First-principles data

Q: What does PBEsol+D3 give for SrMg2P2 [P-3m1]?
A: The cell volume V is 112.7 Å³ and the number of formula units Z is 1.

Q: What does GGA-PBEsol give for CoAgRu6 [P2/m]?
A: The cell volume V (Z = 1) is 107.6 Å³.

Q: What does r2SCAN+rVV10 give for TaTe2 [R3m]?
A: The cell volume V (hexagonal axes, 9 atoms) is 245.7 Å³.

Task: estimate the r2SCAN meta-GGA result for In3Ga2AlSb6 [Cm].
Answer: cell volume V 769.6 Å³, number of atoms in the cell 24 and volume per atom 32.07 Å³

Q: What does MACE-MPA-0 (machine-learned potential) give for Ti4NbW3Cu4 [Fmm2]?
A: The cell volume V is 723.8 Å³ and the number of atoms in the cell is 48.

Task: estimate the r2SCAN meta-GGA result for GaB2P3 [Imm2].
Answer: cell volume V 169.6 Å³ and number of atoms in the cell 12

Task: estimate the r2SCAN meta-GGA result for Cu2GaAlO4 [P-3m1].
Answer: cell volume V 83.12 Å³ and number of formula units Z 1

Q: What does DFT-LDA give for Li2InAsS4 [I-42m]?
A: The cell volume V is 315.8 Å³ and the number of atoms in the cell is 16.

Task: estimate the GGA-PBEsol result for In4NP3 [Pmm2].
Answer: cell volume V 180.2 Å³ and number of atoms in the cell 8

Task: estimate the DFT-LDA result for ZrS2 [Fm-3m].
Answer: cell volume V 231.7 Å³ and number of formula units Z 4

Task: estimate the OFR2 result for LaPtBiO6 [P312].
Answer: cell volume V 130.6 Å³ and number of formula units Z 1

Task: estimate the HISS result for Sr2YO3 [C2/m].
Answer: cell volume V (Z = 2) 186.8 Å³

Task: estimate the GGA-PBEsol result for Co4AlGe3 [R3].
Answer: cell volume V (hexagonal axes) 284.2 Å³ and number of formula units Z 3

Task: estimate the MACE-MPA-0 (machine-learned potential) result for Ga4Al2As5P [P1].
Answer: cell volume V 278.2 Å³, number of atoms in the cell 12 and volume per atom 23.19 Å³

Q: What does HISS give for FeCoNi6 [Fm-3m]?
A: The cell volume V (32 atoms) is 360.0 Å³.

Task: estimate the SevenNet-0+D3(BJ) (machine-learned potential) result for Ag2HgSiS2Se2 [Fmm2].
Answer: cell volume V 763.9 Å³ and number of formula units Z 4